compound  symmetry  functional  remark  result
TaMoTe4  P-6m2, No. 187  rVV10  -  unit cell volume (Z = 1) 165.5 Å³
NiZrTe2  Cmce  r²SCAN+rVV10  -  volume of the unit cell (32 atoms) 794.2 Å³
Pt7CoGe2  Cm, No. 8  DFT-HSE06  -  cell volume (20 atoms) 319.0 Å³
diindium tritelluride (In2Te3)  P6_122, No. 178  r²SCANh  -  conventional cell volume 1125 Å³; number of atoms in the cell 30
tetragonal BaTiO3  P4mm  DFT-PBEsol  -  unit cell volume 63.45 Å³; number of formula units Z 1
W2Al2O7  C2/m, No. 12  DFT-r2SCAN  doubtful  volume of the conventional unit cell (22 atoms) 243.3 Å³; volume per atom 11.06 Å³
PdNiGe  P-62m, No. 189  DFT-r2SCAN  -  volume of the unit cell 120.3 Å³; number of formula units Z 3
InCu3O6  Cmmm, No. 65  DFT-PBEsol  -  volume of the unit cell (Z = 2) 207.7 Å³
Ga4BAs5  R3m  PBE+D3(BJ)  -  volume of the unit cell (hexagonal axes, 30 atoms) 646.6 Å³; volume per atom 21.55 Å³
Re2ZrHfSi2  Amm2, No. 38  optB86b-vdW  -  unit-cell volume 571.3 Å³; number of formula units Z 6
hafnium dioxide (HfO2)  Pbca, No. 61  PET-OMAD-S (machine-learned potential)  -  cell volume V (24 atoms) 272.4 Å³; volume per atom 11.35 Å³
Au3Sn6Bi2Sb  C2/m  DFT-r2SCAN  -  unit cell volume (24 atoms) 635.1 Å³
GaBi2SbTe6  Cm, No. 8  MACE-MPA-0 (machine-learned potential)  -  volume of the conventional unit cell 678.1 Å³; number of atoms in the cell 20
Pt2AuIn4  R-3m  DFT-r2SCAN  -  unit cell volume (hexagonal axes, Z = 3) 455.9 Å³; volume per atom 21.71 Å³
B2NAs  R3m  DFT (LDA)  -  conventional cell volume (hexagonal axes) 114.6 Å³; number of atoms in the cell 12; volume per atom 9.552 Å³
BiTiS2  P-6m2, No. 187  DFT-r2SCAN  -  unit cell volume 87.78 Å³; number of atoms in the cell 4